Calculations on AgK5O2Cl2 (space group Cmmm) with r2SCAN+rVV10 yield a mean electron effective mass of 0.58 m_e. With r²SCAN, we obtain for Zn2PBr (space group I-42d) a lattice constant a of 5.708 Å, a lattice constant c of 11.51 Å, a density of 4.281 g/cm³, a mean distance to the nearest neighbour of 2.387 Å, a shortest distance from P to its first shell of neighbours of 2.274 Å and a longest distance from P to its first shell of neighbours of 2.274 Å. Calculations on Na4PbO4 (sodium orthoplumbate) (space group P-1) with r²SCAN yield a volume of 15 Å³/atom. Calculations on Sn2GaZn (space group R3m) with r²SCAN yield a wavelength (dip in reflectance) of 520 nm and a reflectance (dip in reflectance) of 67 %.